DFT-HSE06 run on Ba3W2O9 (space group R-3c) finished: optical permittivity ε_opt = 3.69, lowest optical phonon frequency at Γ = 32 1/cm, highest Γ-point phonon frequency including LO–TO splitting = 889 1/cm
DFT (LDA) run on MgCuNiAl (space group F-43m) finished: lowest zone-centre optic mode frequency (negative when imaginary) = 138.2 1/cm
DFT-r2SCAN run on Ag3In2Sn (space group Cmcm) finished: L* = 89, colour parameter a* = 2, yellowness (b*) = 0.00, CIELAB chroma C* = 2
HSE06+SOC run on AlSiTe3 (space group P-31m), electrons finished: thermopower S with 1e+18 carriers/cm³ at 600 K = -603 uV/K, thermopower S with 1e+19 carriers/cm³ at 600 K = -406 uV/K, thermopower S with 1e+20 carriers/cm³ at 600 K = -220 uV/K, thermopower S with 1e+21 carriers/cm³ at 600 K = -84 uV/K